## RaYBr$_5$ (C2/c)
r2SCAN+rVV10 results
average Ra Bader charge: 1.63 e
average Y Bader charge: 2.11 e
average Br Bader charge: -0.75 e

## Sr$_2$GaPaO$_6$ (P2$_1$/c)
r2SCAN results
average Sr Bader charge: 1.62 e
average Ga Bader charge: 2.00 e
average Pa Bader charge: 2.85 e
average O Bader charge: -1.35 e

## Hf$_2$V$_4$Al$_3$C$_3$ (C2/c)
r2SCAN results
average Hf Bader charge: 1.60 e
average V Bader charge: 1.03 e
average Al Bader charge: -0.55 e
average C Bader charge: -1.90 e

## NaCaNpBr$_6$ (P$\bar{3}$1c)
r2SCAN+U results
average Na Bader charge: 0.89 e
average Ca Bader charge: 1.57 e
average Np Bader charge: 2.01 e
average Br Bader charge: -0.75 e

## LiBa$_2$AlO$_4$ (P2$_1$/m)
r2SCAN results
average Li Bader charge: 0.88 e
average Ba Bader charge: 1.54 e
average Al Bader charge: 2.53 e
average O Bader charge: -1.62 e

## YNiCu$_2$Ga (Imm2)
r2SCAN results
average Y Bader charge: 1.75 e
average Ni Bader charge: -0.78 e
average Cu Bader charge: -0.47 e
average Ga Bader charge: -0.03 e

## ZrCuSi (P4/nmm)
r2SCAN results
average Zr Bader charge: 1.40 e
average Cu Bader charge: -0.30 e
average Si Bader charge: -1.10 e

## Y$_4$ScS$_7$ (Cm)
r2SCAN results
average Y Bader charge: 1.99 e
average Sc Bader charge: 1.81 e
average S Bader charge: -1.40 e

## MnPd$_4$Al$_3$ (R$\bar{3}$m)
r2SCAN results
average Mn Bader charge: 0.86 e
average Pd Bader charge: -1.54 e
average Al Bader charge: 1.77 e

## MnCoPt6 (C2/m)
r2SCAN results
average Mn Bader charge: 1.10 e
average Co Bader charge: 0.74 e
average Pt Bader charge: -0.31 e

## MgZn2-type ThTc$_2$
r2SCAN results
average Th Bader charge: 1.31 e
average Tc Bader charge: -0.66 e

## Np$_2$Rh$_2$In (P4/mbm)
r2SCAN results
average Np Bader charge: 1.28 e
average Rh Bader charge: -1.18 e
average In Bader charge: -0.20 e

## BaSr$_5$Mg$_6$ (Cmmm)
r2SCAN results
average Ba Bader charge: 0.86 e
average Sr Bader charge: 1.14 e
average Mg Bader charge: -1.09 e

## Sr$_2$C$_2$I (P$\bar{1}$)
r2SCAN+rVV10 results
average Sr Bader charge: 1.45 e
average C Bader charge: -1.01 e
average I Bader charge: -0.87 e

## Mg$_5$Ga$_6$ (Cmmm)
r2SCAN results
average Mg Bader charge: 1.53 e
average Ga Bader charge: -1.28 e

## Eu5Nb4O15 (P-3m1)
r2SCAN results
average Eu Bader charge: 1.71 e
average Nb Bader charge: 2.77 e
average O Bader charge: -1.31 e

## AgHgBrF2 (P21/m)
r2SCAN+rVV10 results
average Ag Bader charge: 0.71 e
average Hg Bader charge: 1.06 e
average Br Bader charge: -0.34 e
average F Bader charge: -0.72 e

## Sr$_2$Ag$_5$Al$_3$ (Ibam)
r2SCAN results
average Sr Bader charge: 1.39 e
average Ag Bader charge: -1.05 e
average Al Bader charge: 0.83 e

## Fe3Co (P-1)
r2SCAN results
average Fe Bader charge: 0.08 e
average Co Bader charge: -0.23 e

## Sc$_3$SnSe$_2$ (Immm)
r2SCAN results
average Sc Bader charge: 1.58 e
average Sn Bader charge: -1.75 e
average Se Bader charge: -1.50 e

## C14H18Cl2N2Pt (P21/c)
r2SCAN+rVV10 results
average N Bader charge: -1.28 e
average H Bader charge: 0.06 e
average Pt Bader charge: 0.69 e
average C Bader charge: 0.13 e
average Cl Bader charge: -0.54 e

## MgFeP2O7 (P-1)
r2SCAN+U results
average Mg Bader charge: 1.79 e
average Fe Bader charge: 1.54 e
average P Bader charge: 3.89 e
average O Bader charge: -1.59 e

## HfFe$_4$As$_2$ (P4$_2$/mnm)
r2SCAN results
average Hf Bader charge: 1.68 e
average Fe Bader charge: 0.17 e
average As Bader charge: -1.18 e

## Y3PdGa5 (P-62m)
r2SCAN results
average Y Bader charge: 1.59 e
average Pd Bader charge: -1.21 e
average Ga Bader charge: -0.71 e